First-principles data

VSn4 in I-42m, +1% uniaxial strain along [100] / PBEsol+DMFT / Sommerfeld coefficient 15.155 mJ/(mol K²)
PtAu8Zn2 in C2/m, no. 12 / r2SCAN meta-GGA / ΔE_hull 80 meV atom⁻¹ / cohesive energy 3.36 eV/atom / total density of states (TDOS) at E_F 0.30 per eV per atom / band-structure Sommerfeld coefficient γ_band 7.8 mJ/(mol K²) / mass per unit volume 17.25 g/cm³ / heat of formation with spin-orbit effects included -0.091 eV/atom
Sn4SbAs2 in I-42m, no. 121 / r2SCAN+rVV10 / ΔE_hull 65 meV atom⁻¹ / cohesive energy 3.25 eV/atom / total density of states (TDOS) at E_F 0.33 per eV per atom / band-structure Sommerfeld coefficient γ_band 5.39 mJ/(mol K²) / mass per unit volume 5.95 g/cm³ / heat of formation with spin-orbit effects included 0.004 eV/atom
Y6SnAs2Se3 in C2/m, no. 12 / r2SCAN+rVV10 / ΔE_hull 17 meV atom⁻¹ / cohesive energy 5.47 eV/atom / total density of states (TDOS) at E_F 0.29 per eV per atom / band-structure Sommerfeld coefficient γ_band 8.3 mJ/(mol K²) / mass per unit volume 5.73 g/cm³ / heat of formation with spin-orbit effects included -1.825 eV/atom
Pd3Ag in Pm-3m / PBEsol+DMFT / Sommerfeld coefficient 11.860 mJ/(mol K²)
TiVSi in P4/nmm, no. 129 / PBEsol+DMFT / Sommerfeld coefficient 5.178 mJ/(mol K²)
MgZr2Rh3 in P4/mmm, no. 123 / r2SCAN meta-GGA / ΔE_hull 44 meV atom⁻¹ / cohesive energy 5.71 eV/atom / total density of states (TDOS) at E_F 0.52 per eV per atom / band-structure Sommerfeld coefficient γ_band 7.32 mJ/(mol K²) / mass per unit volume 8.43 g/cm³
KAlH4 in Pnma / r2SCAN meta-GGA / vibrational entropy at 50 K 15.0 J/(mol K) / vibrational entropy at 100 K 40.8 J/(mol K) / vibrational entropy at 200 K 81.0 J/(mol K) / vibrational entropy at 298 K 111.6 J/(mol K) / vibrational entropy at 600 K 180.6 J/(mol K) / vibrational entropy at 1000 K 243.0 J/(mol K)
NiAs-type VS in P6_3/mmc, no. 194, under 7.5 GPa / PBEsol+DMFT / Sommerfeld coefficient 5.416 mJ/(mol K²)
Fr2YbF4 in I4/mmm / r2SCAN meta-GGA / ΔE_hull 0.0 meV atom⁻¹ / total density of states (TDOS) at E_F 0.55 per eV per atom / band-structure Sommerfeld coefficient γ_band 9.10 mJ/(mol K²) / mass per unit volume 7.10 g/cm³ / heat of formation with spin-orbit effects included -3.344 eV/atom
Ge3P4 in P-43m, no. 215 / DFT (PBEsol) / softest optical mode frequency at q = 0 (negative if unstable) 95.24 cm⁻¹ / average linear CTE at 300 K 5.220 ×10⁻⁶ K⁻¹ / macroscopic Grüneisen parameter at 300 K 0.507 / heat capacity at 300 K under constant pressure 155.19 J/(mol K) / S at 298.15 K 191.52 J/(mol K)
Co2PdSn4 in R-3m / r2SCAN meta-GGA / ΔE_hull 97 meV atom⁻¹ / cohesive energy 3.85 eV/atom / total density of states (TDOS) at E_F 0.53 per eV per atom / band-structure Sommerfeld coefficient γ_band 8.75 mJ/(mol K²) / mass per unit volume 8.82 g/cm³ / heat of formation with spin-orbit effects included -0.045 eV/atom
Ni3Si in Fm-3m, no. 225, keeping the Fe3Si lattice / PBEsol+DMFT / Sommerfeld coefficient 8.752 mJ/(mol K²)
MnTa2Se5 in Cmcm, no. 63 / r2SCAN+rVV10 / ΔE_hull 117 meV atom⁻¹ / cohesive energy 5.03 eV/atom / total density of states (TDOS) at E_F 0.26 per eV per atom / band-structure Sommerfeld coefficient γ_band 4.96 mJ/(mol K²) / mass per unit volume 7.28 g/cm³ / heat of formation with spin-orbit effects included -0.816 eV/atom
ZrIn2Ga in I4/mmm / r2SCAN meta-GGA / ΔE_hull 13 meV atom⁻¹ / cohesive energy 3.73 eV/atom / total density of states (TDOS) at E_F 0.27 per eV per atom / band-structure Sommerfeld coefficient γ_band 2.60 mJ/(mol K²) / mass per unit volume 7.86 g/cm³
ordered ScMg0.5Zn1.5 in P-3m1, no. 164 / r2SCAN meta-GGA / ΔE_hull 6 meV atom⁻¹ / cohesive energy 2.71 eV/atom / total density of states (TDOS) at E_F 0.54 per eV per atom / band-structure Sommerfeld coefficient γ_band 3.81 mJ/(mol K²) / mass per unit volume 4.81 g/cm³